DFT results

| Crystal | Space group | Case | Functional | Remark | Result |
|---|---|---|---|---|---|
| thallium copper manganese chloride (TlCuMnCl6) | C2 | - | HSE06 hybrid DFT | - | calculated bandgap 1.24 eV |
| lithium zinc arsenide (Li4ZnAs2) | R-3m | - | DFT (PBEsol) | - | E_f -0.53 eV/atom |
| gallium antimonide (GaSb) | - | Ga vacancy (V_Ga) | HSE06 hybrid DFT | another spin is within 0.1 eV | net spin magnetic moment ms at defect charge -1 2 μB |
| Ca3NF3 | Pm-3m | - | r2SCAN meta-GGA | - | η of the EFG at F 0.00 |
| La-Mg-Bi compound LaMg3Bi3 | R-3 | - | r2SCAN+rVV10 | - | elastic constant C11 68.2 GPa; elastic constant C12 23.5 GPa; elastic constant C13 21.4 GPa; elastic constant C33 63.9 GPa; elastic constant C44 27.7 GPa; elastic constant C14 1.3 GPa |
| Mg3TeSe2 | Cc | Se self-interstitial (Se_i) | r2SCAN+rVV10 with HSE06 band edges | - | photoluminescence linewidth at 300 K for recombination of a valence-band hole with the defect in charge state -2 0.45 eV |
| Sn5Ge6C | Cm | neutral antisite Sn on the Ge sublattice (Sn_Ge) (site 5 of 6), 36-atom cell | r2SCAN meta-GGA | - | density of states within about 0.4 eV of the Fermi energy 0.113 states/eV per atom |
| magnesium manganese selenide (Mg2MnSe3) | Imm2 | - | r2SCAN+rVV10 | - | total magnetic moment per atom 0.00 Bohr magnetons per atom |
| Ti6O11(OH)2 | C2/m | - | r2SCAN meta-GGA | - | ΔE_hull 36 meV/atom; cohesive energy (E_coh) 6.28 eV/atom; volumetric mass density 3.25 g cm⁻³ |
| hafnium gallium carbide (Hf5Ga2C3) | R-3m | - | r2SCAN meta-GGA | - | largest phonon frequency in the Brillouin zone 665 1/cm; mean vibrational frequency 275 1/cm; θD (from mean phonon frequency) 527 K; largest phonon band gap 258 1/cm; zero-point energy 51.1 meV/atom; specific heat at constant volume at 298 K 0.194 J/(g K) |
| neodymium dysprosium sulfide (NdDy3S6) | P21/m | - | r2SCAN meta-GGA | 4f levels left out | ΔE_hull 0.0 meV/atom; volumetric mass density 5.78 g cm⁻³ |
| SrFeSbO5 | C2/c | - | HSE06 hybrid DFT | - | calculated bandgap 3.98 eV |
| La-Mg compound LaMg12 | I4/mmm | - | linear response in r2SCAN | - | electron-phonon coupling constant λ (r2SCAN) 0.20 |
| lithium plutonium chloride (LiPuCl5) | C2/c | - | r2SCAN+rVV10 | - | magnetic polarization J 0.23 T |
| monoclinic HfO2 | - | Sr at the Hf position neighboring Si at the Hf position (Sr_Hf–Si_Hf) | HSE06 hybrid DFT | - | metastable (-/2-) thermodynamic transition level above the valence band edge 1.50 eV; metastable (-/2-) thermodynamic transition level below the conduction band edge 4.18 eV; metastable (2-/3-) thermodynamic transition level above the valence band edge 5.51 eV; metastable (2-/3-) thermodynamic transition level below the conduction band edge 0.18 eV |
| magnesium cadmium sulfide (MgCd3S4) | Pmn21 | - | an optimally tuned hybrid with spin-orbit coupling | - | calculated bandgap 3.44 eV |